Simulation summary

When Bi2Hf [No. 129] is calculated with SevenNet-l3i5 (machine-learned potential), the cell volume (Z = 2) is 169.6 Å³ and the volume per atom is 28.27 Å³.